First-principles data

Cs3AlBi2 (space group Pbca)
functional: r²SCAN+rVV10
net magnetisation per formula unit: 0.00 Bohr magnetons

Y2Ti3O7S2 (space group Cmc21)
functional: HSE06
net magnetisation per formula unit: 0.00 Bohr magnetons

HoMnPS (space group P21/c, monoclinic)
functional: r²SCAN+rVV10
remark: 4f moments left out
total spin moment: 0.00 μB per formula unit

FeIr3 (space group Pm-3m, cubic)
functional: PBE
remark: not the ground state
total spin moment: 3.18 μB/formula unit